MgGeS$_{3}$ in P2$_{1}$/c, No. 14 was studied in r²SCAN+rVV10 shifted to the HSE06 gap, where its long-wavelength refractive index equals 2.16, its ε$_{inf}$ equals 4.66, its refractive index at a wavelength of 589 nm equals 2.24, its long-wavelength refractive-index anisotropy equals 0.040, its optical birefringence at 589 nm equals 0.040 and its Abbe number equals 19.

Within r²SCAN+rVV10 shifted to the HSE06 gap, C14H18N4Se2 in P-1 is found to have a long-wavelength refractive index of 1.87, an ε$_{inf}$ of 3.51, a refractive index at a wavelength of 589 nm of 1.94, a long-wavelength refractive-index anisotropy of 0.293, an optical birefringence at 589 nm of 0.345 and an Abbe number of 18.

Within r²SCAN shifted to the HSE06 gap, K$_{2}$PdRh$_{2}$O$_{6}$ in C2/m, No. 12 is found to have a long-wavelength refractive index of 2.45, an ε$_{inf}$ of 6.01, a refractive index at a wavelength of 589 nm of 2.83, a long-wavelength refractive-index anisotropy of 0.574, an optical birefringence at 589 nm of 0.916 and a direct absorption onset at α = 1 μm⁻¹ of 2.46 eV.

H-LiTa$_{3}$O$_{8}$ in Pmma, No. 51 was studied in r²SCAN shifted to the HSE06 gap, where its long-wavelength refractive index equals 2.11, its ε$_{inf}$ equals 4.46, its refractive index at a wavelength of 589 nm equals 2.17, its long-wavelength refractive-index anisotropy equals 0.164, its optical birefringence at 589 nm equals 0.194 and its Abbe number equals 25.

Within r²SCAN shifted to the HSE06 gap, NaInF$_{4}$ in P3$_{1}$, No. 144 is found to have a long-wavelength refractive index of 1.45, an ε$_{inf}$ of 2.11, a refractive index at a wavelength of 589 nm of 1.46, a long-wavelength refractive-index anisotropy of 0.011, an optical birefringence at 589 nm of 0.012 and an Abbe number of 77.

C$_{12}$H$_{10}$Cu$_{2}$N$_{4}$O$_{8}$ in P2$_{1}$/c, No. 14 was studied in r²SCAN+rVV10 shifted to the HSE06 gap, where its long-wavelength refractive index equals 1.80, its ε$_{inf}$ equals 3.23, its refractive index at a wavelength of 589 nm equals 1.85, its long-wavelength refractive-index anisotropy equals 0.172, its optical birefringence at 589 nm equals 0.195 and its Abbe number equals 18.

PtRuO$_{4}$ in P2$_{1}$/c, No. 14 was studied in r²SCAN shifted to the HSE06 gap, where its long-wavelength refractive index equals 3.29, its ε$_{inf}$ equals 10.8, its refractive index at a wavelength of 589 nm equals 4.64, its long-wavelength refractive-index anisotropy equals 0.206, its optical birefringence at 589 nm equals 0.599 and its direct absorption onset at α = 1 μm⁻¹ equals 1.90 eV.

Within r²SCAN+rVV10 shifted to the HSE06 gap, Ba3MgUS6 in R-3c is found to have a long-wavelength refractive index of 2.23, an ε$_{inf}$ of 4.95, a refractive index at a wavelength of 589 nm of 2.32, a long-wavelength refractive-index anisotropy of 0.091, an optical birefringence at 589 nm of 0.115 and a direct absorption onset at α = 1 μm⁻¹ of 2.59 eV.

Within r²SCAN+U shifted to the HSE06 gap, AcNiReO$_{6}$ in P312, No. 149 is found to have a long-wavelength refractive index of 2.29, an ε$_{inf}$ of 5.24, a refractive index at a wavelength of 589 nm of 2.46, a long-wavelength refractive-index anisotropy of 0.074, an optical birefringence at 589 nm of 0.134 and a direct absorption onset at α = 1 μm⁻¹ of 2.41 eV.

Na$_{2}$CuV$_{2}$O$_{4}$F$_{6}$·2H$_{2}$O in P2$_{1}$/c, No. 14 was studied in r²SCAN shifted to the HSE06 gap, where its long-wavelength refractive index equals 1.70, its ε$_{inf}$ equals 2.90, its refractive index at a wavelength of 589 nm equals 1.73, its long-wavelength refractive-index anisotropy equals 0.240, its optical birefringence at 589 nm equals 0.263 and its Abbe number equals 35.

Within r²SCAN shifted to the HSE06 gap, Cs$_{2}$NaAl$_{3}$F$_{12}$ in R-3m, No. 166 is found to have a long-wavelength refractive index of 1.42, an ε$_{inf}$ of 2.01, a refractive index at a wavelength of 589 nm of 1.42, a long-wavelength refractive-index anisotropy of 0.003, an optical birefringence at 589 nm of 0.003 and an Abbe number of 110.

Within r²SCAN+rVV10 shifted to the HSE06 gap, C$_{2}$H$_{5}$K$_{2}$NO$_{5}$S$_{2}$ in P2$_{1}$/c, No. 14 is found to have a long-wavelength refractive index of 1.66, an ε$_{inf}$ of 2.75, a refractive index at a wavelength of 589 nm of 1.68, a long-wavelength refractive-index anisotropy of 0.109, an optical birefringence at 589 nm of 0.120 and an Abbe number of 45.

cubic KMgCl$_{3}$ was studied in r²SCAN shifted to the HSE06 gap, where its long-wavelength refractive index equals 1.66, its ε$_{inf}$ equals 2.75, its refractive index at a wavelength of 589 nm equals 1.68, its Abbe number equals 50, its direct absorption onset at α = 1 μm⁻¹ equals 6.31 eV and its calculated absorption onset energy minus bandgap equals 0.48 eV.

YbBr$_{2}$ in Pbca, No. 61 was studied in r²SCAN shifted to the HSE06 gap + spin-orbit coupling, where its long-wavelength refractive index equals 1.95, its ε$_{inf}$ equals 3.79, its refractive index at a wavelength of 589 nm equals 2.02, its long-wavelength refractive-index anisotropy equals 0.017, its optical birefringence at 589 nm equals 0.021 and its Abbe number equals 14.

CuCo$_{2}$FeCr$_{8}$S$_{16}$ in R3m, No. 160 was studied in r²SCAN shifted to the HSE06 gap, where its long-wavelength refractive index equals 3.31, its ε$_{inf}$ equals 11.0, its refractive index at a wavelength of 589 nm equals 3.20, its long-wavelength refractive-index anisotropy equals 0.035, its optical birefringence at 589 nm equals 0.415 and its direct absorption onset at α = 1 μm⁻¹ equals 1.37 eV.

Within r²SCAN shifted to the HSE06 gap, SrIn$_{2}$Si$_{2}$O$_{8}$ in P2$_{1}$/c, No. 14 is found to have a long-wavelength refractive index of 1.66, an ε$_{inf}$ of 2.75, a refractive index at a wavelength of 589 nm of 1.68, a long-wavelength refractive-index anisotropy of 0.022, an optical birefringence at 589 nm of 0.023 and an Abbe number of 48.

Within r²SCAN shifted to the HSE06 gap, LaAlO$_{3}$ in I4/mcm, No. 140 is found to have a long-wavelength refractive index of 2.03, an ε$_{inf}$ of 4.11, a refractive index at a wavelength of 589 nm of 2.06, a long-wavelength refractive-index anisotropy of 0.016, an optical birefringence at 589 nm of 0.017 and an Abbe number of 45. Measurements on LaAlO3 (phase not stated) find a refractive index of 4.98 (at 299792 nm, at 1 THz) and an electronic permittivity of 4.

Al17O21N3 in P1 was studied in r²SCAN shifted to the HSE06 gap, where its long-wavelength refractive index equals 1.74, its ε$_{inf}$ equals 3.04, its refractive index at a wavelength of 589 nm equals 1.76, its long-wavelength refractive-index anisotropy equals 0.014, its optical birefringence at 589 nm equals 0.014 and its Abbe number equals 72.

Bi$_{2}$CuO$_{4}$ in P4/ncc, No. 130 was studied in r²SCAN shifted to the HSE06 gap, where its long-wavelength refractive index equals 2.26, its ε$_{inf}$ equals 5.11, its refractive index at a wavelength of 589 nm equals 2.35, its long-wavelength refractive-index anisotropy equals 0.065, its optical birefringence at 589 nm equals 0.093 and its Abbe number equals 17.

NaMnBr$_{5}$ in P-1, No. 2 was studied in r²SCAN+U+rVV10 shifted to the HSE06 gap, where its long-wavelength refractive index equals 3.46, its ε$_{inf}$ equals 12.0, its refractive index at a wavelength of 589 nm equals 1.52, its long-wavelength refractive-index anisotropy equals 1.465, its optical birefringence at 589 nm equals 0.481 and its direct absorption onset at α = 1 μm⁻¹ equals 0.72 eV.

Within r²SCAN+rVV10 shifted to the HSE06 gap, BaAg$_{2}$GeSeS$_{3}$ in P1, No. 1 is found to have a long-wavelength refractive index of 2.49, an ε$_{inf}$ of 6.18, a refractive index at a wavelength of 589 nm of 2.66, a long-wavelength refractive-index anisotropy of 0.155, an optical birefringence at 589 nm of 0.207 and a direct absorption onset at α = 1 μm⁻¹ of 2.77 eV.

Within r²SCAN+rVV10 shifted to the HSE06 gap, CsCoScTe$_{3}$ in Cmcm, No. 63 is found to have a long-wavelength refractive index of 2.75, an ε$_{inf}$ of 7.54, a refractive index at a wavelength of 589 nm of 3.28, a long-wavelength refractive-index anisotropy of 0.487, an optical birefringence at 589 nm of 1.434 and a direct absorption onset at α = 1 μm⁻¹ of 1.68 eV.

CaAu$_{2}$(SO$_{4}$)$_{4}$ in C2/m, No. 12 was studied in r²SCAN shifted to the HSE06 gap, where its long-wavelength refractive index equals 1.82, its ε$_{inf}$ equals 3.33, its refractive index at a wavelength of 589 nm equals 1.89, its long-wavelength refractive-index anisotropy equals 0.267, its optical birefringence at 589 nm equals 0.330 and its Abbe number equals 16.

Ba$_{2}$CuZnCr$_{2}$F$_{14}$ in C2/c, No. 15 was studied in r²SCAN+U shifted to the HSE06 gap, where its long-wavelength refractive index equals 1.54, its ε$_{inf}$ equals 2.39, its refractive index at a wavelength of 589 nm equals 1.55, its long-wavelength refractive-index anisotropy equals 0.017, its optical birefringence at 589 nm equals 0.018 and its Abbe number equals 74.

Li$_{6}$H$_{4}$O in Cmcm, No. 63 was studied in r²SCAN shifted to the HSE06 gap, where its long-wavelength refractive index equals 1.80, its ε$_{inf}$ equals 3.24, its refractive index at a wavelength of 589 nm equals 1.85, its long-wavelength refractive-index anisotropy equals 0.021, its optical birefringence at 589 nm equals 0.022 and its Abbe number equals 23.

Sr$_{2}$CaSe$_{3}$ in Immm, No. 71 was studied in r²SCAN+rVV10 shifted to the HSE06 gap, where its long-wavelength refractive index equals 2.20, its ε$_{inf}$ equals 4.82, its refractive index at a wavelength of 589 nm equals 2.30, its long-wavelength refractive-index anisotropy equals 0.002, its optical birefringence at 589 nm equals 0.002 and its Abbe number equals 15.

Within r²SCAN+rVV10 shifted to the HSE06 gap, CsNBr in P-3m1 is found to have a long-wavelength refractive index of 1.55, an ε$_{inf}$ of 2.41, a refractive index at a wavelength of 589 nm of 1.57, a long-wavelength refractive-index anisotropy of 0.044, an optical birefringence at 589 nm of 0.044 and an Abbe number of 41.

Within r²SCAN shifted to the HSE06 gap, Rh2(SeO3)3 in P63/m is found to have a long-wavelength refractive index of 2.19, an ε$_{inf}$ of 4.80, a refractive index at a wavelength of 589 nm of 2.30, a long-wavelength refractive-index anisotropy of 0.260, an optical birefringence at 589 nm of 0.308 and an Abbe number of 14.

C$_{14}$H$_{12}$Cl$_{3}$N$_{5}$Os in C2/c, No. 15 was studied in r²SCAN+rVV10 shifted to the HSE06 gap, where its long-wavelength refractive index equals 1.92, its ε$_{inf}$ equals 3.70, its refractive index at a wavelength of 589 nm equals 2.01, its long-wavelength refractive-index anisotropy equals 0.207, its optical birefringence at 589 nm equals 0.274 and its Abbe number equals 11.

Within r²SCAN+rVV10 shifted to the HSE06 gap, C$_{2}$H$_{4}$N$_{2}$O$_{2}$ in P2$_{1}$/c, No. 14 is found to have a long-wavelength refractive index of 1.85, an ε$_{inf}$ of 3.43, a refractive index at a wavelength of 589 nm of 1.96, a long-wavelength refractive-index anisotropy of 0.642, an optical birefringence at 589 nm of 0.816 and an Abbe number of 9.3.

MgZnSe$_{2}$ in Pmn2$_{1}$, No. 31 was studied in r²SCAN+rVV10 shifted to the HSE06 gap, where its long-wavelength refractive index equals 2.27, its ε$_{inf}$ equals 5.14, its refractive index at a wavelength of 589 nm equals 2.38, its long-wavelength refractive-index anisotropy equals 0.025, its optical birefringence at 589 nm equals 0.033 and its Abbe number equals 14.

Within r²SCAN+rVV10 shifted to the HSE06 gap, NpSe$_{2}$S in P2$_{1}$/m, No. 11 is found to have a long-wavelength refractive index of 2.93, an ε$_{inf}$ of 8.57, a refractive index at a wavelength of 589 nm of 3.32, a long-wavelength refractive-index anisotropy of 0.634, an optical birefringence at 589 nm of 0.435 and a direct absorption onset at α = 1 μm⁻¹ of 1.33 eV.